According to r²SCAN, harmonic, at constant volume, TbIrGe [Pnma] (element: Ge) has a harmonic heat capacity CV at 298 K (r2SCAN) of 72.0 J/(mol K).

At the PBEsol+DMFT level, Ta4V2FeRu [P4/mmm] (1/1 superlattice) shows a Sommerfeld coefficient of 15.496 mJ/(mol K²).

At the r²SCAN level, Pu3Al [Pm-3m] shows a distance to the convex hull of 0.0 meV atom⁻¹, a cohesive energy Ec of 3.65 eV per atom, a Fermi-level density of states of 0.66 per eV per atom, a Sommerfeld constant without mass enhancement of 6.20 mJ/(mol K²), a crystallographic density Dx of 12.58 g/cm3 and a DFT+SOC formation energy of -0.273 eV per atom. Measurements on Pu3Al (SrPb3 type, P4/mmm) find a density of 13.45 g/cm³ (X-ray diffraction).

According to r²SCAN, Zr4N [Pm-3m] has a lowest zone-center optical phonon frequency (negative if imaginary) of 165.0 cm^-1, a directionally averaged linear coefficient of thermal expansion (CTE) at 300 K of 6.021 ppm/K, a Grüneisen constant γ at 300 K of 1.238, a constant-pressure heat capacity (Cp) at 300 K of 115.25 J/(mol K) and an entropy at 298.15 K of 151.05 J/(mol K).

According to r²SCAN, Zr6FeZn5 [Immm] has a distance to the convex hull of 35 meV atom⁻¹, a cohesive energy Ec of 4.11 eV per atom, a Fermi-level density of states of 0.62 per eV per atom, a Sommerfeld constant without mass enhancement of 17.4 mJ/(mol K²) and a crystallographic density Dx of 7.11 g/cm3.

At the a learned potential, harmonic, at constant volume, without any electrons' part, on a structure that the potential relaxed and DFT didn't level, Ca2AgTaO6 [P2_1/m] shows a harmonic heat capacity at 298 K by a learned potential of 195 J/(mol K).

According to PBEsol+DMFT, Cu4NiAg [Amm2] has a Sommerfeld coefficient of 6.762 mJ/(mol K²).

According to r²SCAN, Sr3Ce2NpN6 [C2/m] has a distance to the convex hull of 12 meV atom⁻¹, a cohesive energy Ec of 5.25 eV per atom, a Fermi-level density of states of 0.72 per eV per atom, a Sommerfeld constant without mass enhancement of 20.3 mJ/(mol K²), a crystallographic density Dx of 7.02 g/cm3 and a DFT+SOC formation energy of -1.396 eV per atom.

At the PBEsol+DMFT level, the (100) surface of TiMoVO6 [P42nm] (4.7 Å film) shows a Sommerfeld coefficient of 81.531 mJ/(mol K²).

At the r²SCAN level, Na4U3OsN8 [R-3m] shows a distance to the convex hull of 120 meV atom⁻¹, a cohesive energy Ec of 5.08 eV per atom, a Fermi-level density of states of 0.03 per eV per atom, a Sommerfeld constant without mass enhancement of 1.3 mJ/(mol K²), a crystallographic density Dx of 8.41 g/cm3 and a DFT+SOC formation energy of -0.932 eV per atom.

According to r²SCAN, Na3PaSn2S6 [C2/m] has a CV at 50 K of 104 J/(mol K), a CV at 100 K of 203 J/(mol K), a CV at 200 K of 268 J/(mol K), a CV at 298 K of 284 J/(mol K), a CV at 600 K of 295 J/(mol K) and a CV at 1000 K of 298 J/(mol K).

At the r²SCAN+U level, Mg6NiCrO8 [P4/mmm] shows a distance to the convex hull of 117 meV atom⁻¹, a Fermi-level density of states of 0.06 per eV per atom, a Sommerfeld constant without mass enhancement of 2.4 mJ/(mol K²) and a crystallographic density Dx of 4.24 g/cm3.

At the r²SCAN level, Zr4CuZn [I422] shows a distance to the convex hull of 18 meV atom⁻¹, a cohesive energy Ec of 4.84 eV per atom, a Fermi-level density of states of 1.20 per eV per atom, a Sommerfeld constant without mass enhancement of 16.98 mJ/(mol K²) and a crystallographic density Dx of 7.01 g/cm3.

At the r²SCAN level, FeGe2 [I4/mcm] shows a vibrational entropy at 50 K of 6.3 J/(mol K), a vibrational entropy at 100 K of 27.9 J/(mol K), a vibrational entropy at 200 K of 67.2 J/(mol K), a vibrational entropy at 298 K of 94.5 J/(mol K), a vibrational entropy at 600 K of 144.9 J/(mol K) and a vibrational entropy at 1000 K of 182.7 J/(mol K).

According to PBEsol+DMFT, Ni2Si (dinickel silicide) [Fm-3m] has a Sommerfeld coefficient of 6.729 mJ/(mol K²).

According to r²SCAN, CaFe6Ge6 [P6/mmm] has a distance to the convex hull of 26 meV atom⁻¹, a cohesive energy Ec of 4.25 eV per atom, a Fermi-level density of states of 0.26 per eV per atom, a Sommerfeld constant without mass enhancement of 8.1 mJ/(mol K²) and a crystallographic density Dx of 7.27 g/cm3.